First-principles data

crystal	space group	functional	remark	result
Cu2NiCoTe8	P-3m1	r2SCAN+rVV10	-	unit-cell volume (Z = 1) 272.4 Å³
Rb2HfBr4I2	C2/m	DFT-r2SCAN	-	volume of the conventional unit cell (Z = 2) 687.1 Å³
NaNO2	Imm2	DFT-r2SCAN	-	unit cell volume 103.7 Å³; number of formula units Z 2
orthorhombic MgGeN2	Pna21	DFT-PBEsol	-	conventional cell volume (16 atoms) 188.3 Å³
B1 LaN	-	DFT-r2SCAN	-	conventional cell volume (8 atoms) 149.3 Å³
Cu3Cl4	P-43m	r2SCAN+D3	-	conventional cell volume 142.0 Å³; number of atoms in the cell 7; volume per atom 20.28 Å³
Cl1 I2 Li3	Imm2	DFT-PBEsol	-	unit cell volume 329.0 Å³; number of atoms in the cell 12
tetragonal BaCN2	-	r2SCAN+rVV10	-	unit cell volume 256.8 Å³; number of formula units Z 4
P2 Y1 Zr1	P4/mmm	DFT-r2SCAN	-	cell volume V 81.76 Å³; number of atoms in the cell 4; volume per atom 20.44 Å³
NaCl-type ScBi	-	r2SCAN+rVV10	-	unit cell volume 214.2 Å³; number of formula units Z 4
Ca1 Ga6 Mg6	Immm	DFT-r2SCAN	-	unit cell volume (26 atoms) 517.4 Å³
C5 Sb6 Se5	Cm	DFT-PBEsol	-	cell volume V (32 atoms) 689.8 Å³; volume per atom 21.56 Å³
O5 Ta2	Pmmn	SevenNet-0+D3(BJ) (machine-learned potential)	doubtful	unit-cell volume 196.1 Å³; number of formula units Z 2
NiPtF6	R-3	PET-OMat-S (machine-learned potential)	-	cell volume (hexagonal axes) 306.0 Å³; number of atoms in the cell 24
Ru1 S4 Ta1	P21/c	DFT-PBEsol	-	cell volume V 196.0 Å³; number of formula units Z 2
Ga3B4N6As	R3m	PET-MAD-S 1.6 (machine-learned potential)	-	unit cell volume (hexagonal axes, Z = 3) 391.4 Å³; volume per atom 9.318 Å³
Ca1 O2 Se1 Zr1	P4/mmm	MACE-MPA-0 (machine-learned potential)	-	unit cell volume 95.51 Å³; number of atoms in the cell 5; volume per atom 19.10 Å³
In8 S1 Se7	R3m	HSE06+D3	-	conventional cell volume (hexagonal axes) 1435 Å³; number of formula units Z 3
Cd1 O12 Rb4 U3	Im-3m	DFT-r2SCAN	-	volume of the conventional unit cell 645.6 Å³; number of atoms in the cell 40
Cd2 K1 P2 Rb1	P-3m1	PET-OMat-S (machine-learned potential)	-	cell volume 180.4 Å³; number of atoms in the cell 6; volume per atom 30.07 Å³
Cr1 F2	P21/c	r2SCAN+D3	D3 may have made this false	unit-cell volume (Z = 2) 76.92 Å³
Ga2 S1 Se1 Te1	Cc	DFT-HSE06	-	unit cell volume (Z = 4) 554.4 Å³
Bi2 O8 S1 Sb4	P-1	DFT-r2SCAN	-	volume of the unit cell 282.0 Å³; number of atoms in the cell 15
La1 Pb3 Se4	Cmmm	MACE-MPA-0 (machine-learned potential)	doubtful: it relaxed to a cell whose proportions differ from the given one's by over 8%	volume of the unit cell (Z = 2) 487.6 Å³